First-principles data

We ran r²SCAN+rVV10 on C8H8Ag2N6O7S [Cc, No. 9] and found that its unit-cell volume (Z = 4) is 1409 Å³ and its volume per atom is 11.01 Å³.